Calculated properties

r²SCAN, harmonic, at constant volume predicts that hexagonal Sc$_{2}$O$_{2}$S (space group P6$_{3}$/mmc, No. 194) has an isochoric heat capacity at 298 K from r2SCAN harmonic lattice dynamics of 99.5 J/(mol K).
DFT (r2SCAN) gives orthorhombic copper zinc rhodium oxide (CuZnRhO$_{4}$) (space group Imma, No. 74) a S$_{vib}$(50 K) of 5.6 J/(mol K), a S$_{vib}$(100 K) of 25.9 J/(mol K), a S$_{vib}$(200 K) of 77.7 J/(mol K), a S$_{vib}$(298 K) of 125.3 J/(mol K), a S$_{vib}$(600 K) of 230.3 J/(mol K) and a S$_{vib}$(1000 K) of 315.7 J/(mol K).